[r2SCAN] dilithium tungstate in No. 227: modulus of rigidity (G) = 39 GPa, modulus of elasticity = 99 GPa
[r2SCAN with HSE06 band edges] bixbyite In2O3 in Ia-3, As on O's site (remark: further charges may be stable): transition level ε(+1/+3) measured from the VBM = 1.97 eV, transition level ε(+1/+3) measured down from the CBM = 0.63 eV
[r2SCAN with HSE06's shift] amorphous Sb19Te65S16 (remark: a learned potential made the glass): refractive index at 1550 nm = 4.567
[r2SCAN+rVV10] KNaLa2Br8 in P2/m: m_h at 20° to the (001) plane normal = 7.7 m0, effective hole mass along a direction 20° from the a axis = 18 m0, hole effective mass along b = 19 m0
[r2SCAN] Al4Ge2Sr3 in No. 189: wavelength of the dip in reflectivity = 450 nm, dip reflectance = 55 %
[GW (G0W0@r2SCAN)] Mg2HgZn2Se5 in I-4m2: computed energy band gap = 2.23 eV
[r2SCAN] Y2RhPt3Ga4 in P-4m2: elastic modulus c11 = 152 GPa, elastic modulus c12 = 141 GPa, elastic modulus c13 = 131 GPa, elastic modulus c33 = 173 GPa, elastic modulus c44 = 40.0 GPa, elastic modulus c66 = 50.4 GPa
[r2SCAN] Hg4MgSeTe4 in No. 44: a = 4.585 Å, b lattice parameter = 4.595 Å, lattice parameter c = 31.98 Å, volumetric mass density = 6.980 g cm⁻³, mean nearest-neighbor separation = 2.774 Å, minimum first-shell coordination distance d_min of Hg = 2.735 Å
[PBE0] corundum (aluminum(III) oxide), native O interstitial: metastable transition level ε(-1/0) measured from the VBM = 5.07 eV, metastable transition level ε(-2/-1) measured from the VBM = 4.22 eV
[a fit to the RPA's screening (on r2SCAN's bands)] Cs2N4O14U in No. 14: screening wave vector = 1.35 Å⁻¹
[r2SCAN+U] F9K5Np in No. 36: J_s = 0.14 T
[r2SCAN] Ba2GaNbO6 in No. 225: lowest ω_opt(Γ) (< 0 if imaginary) = 130.8 1/cm, one-third of the trace of the high-frequency dielectric tensor = 4.712, directionally averaged long-wavelength refractive index = 2.171, linear birefringence (e-ray index minus o-ray index) = 0.000
[r2SCAN+U+rVV10] Cl4F2K2V in No. 12: Bader volume averaged over K sites = 20.2 Å^3, Bader volume averaged over V sites = 7.6 Å^3, Bader volume averaged over Cl sites = 29.8 Å^3, Bader volume averaged over F sites = 16.2 Å^3
[r2SCAN shifted to the HSE06 gap] LaCeSe2F2 in P4mm: computed absorption threshold measured from the band-gap energy = 0.19 eV, direct-transition absorption onset at α = 10 × 10⁴ cm⁻¹ = 3.79 eV, α at 589 nm (direct transitions only) = 1.1 per μm, ideal PCE at 0.5 μm absorber thickness (direct transitions only) = 15.5 %
[r2SCAN] CoZn5Zr6 in No. 71: plasma frequency = 2.33 eV, square root of the mean-square Fermi velocity = 2.66 ×10⁵ m/s, ρ_0λ product = 25.4 ×10⁻¹⁶ Ω m², plasma frequency along the direction where it is lowest = 2.12 eV, largest principal plasma frequency = 2.46 eV, ρλ product along the best axis = 22.5 ×10⁻¹⁶ Ω m²
[r2SCAN] AgBTe2 in I-42d, (110) surface: surface energy γ = 0.20 J m-2
[r2SCAN] CoGe2IrY in No. 119: logarithmic derivative of the magnetic moment with respect to volume = 8.66, bulk modulus (K) = 136 GPa
[HSE06 + SOC] RbScCr2O8 in C2/m, holes: S at carrier concentration 1e+18 cm⁻³ and T = 600 K = 751 μV K⁻¹, S at carrier concentration 1e+19 cm⁻³ and T = 600 K = 552 μV K⁻¹, S at carrier concentration 1e+20 cm⁻³ and T = 600 K = 355 μV K⁻¹, S at carrier concentration 1e+21 cm⁻³ and T = 600 K = 162 μV K⁻¹
[r2SCAN+rVV10] BiSc4Te3 in Cmmm: ε_1 at 633 nm = 3.9, imaginary permittivity ε″ at 633 nm = 6.7
[r2SCAN] Cu3La8O16 in No. 1: magnetic moment per atom = 0.00 μ_B/atom
[r2SCAN+rVV10] melt-quenched amorphous SiN (atomic ratio Si:N = 65:35, 2.403 g/cm3) (remark: a learned potential made the glass): harmonic lattice specific heat C_V at 500 K = 0.909 J/g·K, harmonic lattice specific heat C_V at 600 K = 0.953 J/g·K
[r2SCAN+rVV10 with HSE06 band edges] Fddd TiGe2(001) on P3221 SiO2(01-11) (remark: this method failed a lab check: a barrier's change between two metals on one substrate): Schottky barrier Φ_n = 3.56 eV, Schottky barrier Φ_p = 4.31 eV
[r2SCAN+rVV10] C3H5N9 in P-1: energy separation between the two highest valence bands = 0.27 eV
[r2SCAN] Ga3Ti4Zn in No. 69: volumetric mass density = 6.30 g cm⁻³, decomposition energy (negative if stable) = 12 meV atom⁻¹, E_coh = 4.06 eV/atom, Fermi-level density of states = 0.67 per eV per atom
[r2SCAN+rVV10] Cl12K2Sn5 in No. 12: average K Bader charge = 0.85 e, average Sn Bader charge = 1.32 e, average Cl Bader charge = -0.69 e
[r2SCAN+rVV10] melt-quenched amorphous AlPOx (Al:P = 80:20) (remark: a learned potential made the glass): mean Born effective charge of aluminum = 2.74 e, mean Born effective charge of oxygen = -1.70 e, mean Born effective charge of phosphorus = 3.52 e
[r2SCAN+rVV10] cubic ThSe(100)/hexagonal Ti5Si3(10-10): work of interfacial separation = 2.46 J m-2, shortest film–substrate distance = 2.48 Å, interfacial contact potential = -0.82 eV
[r2SCAN+rVV10] Bi3InSe8Sn2 in No. 12, (010) slab, Bi3InSe8Sn2 termination above Bi3InSe8Sn2: half the trace of the surface stress tensor (tensile positive) = 0.7 N/m
[r2SCAN] Al7BN8 in No. 8: specific heat capacity at 300 K = 0.757 J/g·K
[r2SCAN shifted to the HSE06 gap] NaPrP2S6 in P21/c: RI at 589 nm (along b) = 2.39, refractive index at 589 nm for light polarized at 8° to a = 2.41, n(589 nm) nearly ⊥ ab = 2.50
[r2SCAN+rVV10] strontium tetrafluoroborate in No. 164: in-plane electron effective mass m*_ab = 0.82 m0, electron effective mass along [001] = 0.59 m0
[HSE06] Ba2Se5TeZn in No. 36: computed energy band gap = 0.80 eV